Calculated properties

With r2SCAN, we obtain for Ti₅GeSi₂ (I4/mcm) a formation energy from the elements of -0.75 eV atom⁻¹.
With r²SCAN+SOC, we obtain for CaLa₂SnO₆ (R3) a valence-band spin splitting Δv of 0.00 meV and a spin-orbit-induced spin splitting in the conduction band of 0.00 meV.